Simulation summary

compound & symmetry & system & theory & electron work function [eV] \\
\hline
ErIrOs & #74 & (001) face & r²SCAN & 4.1 \\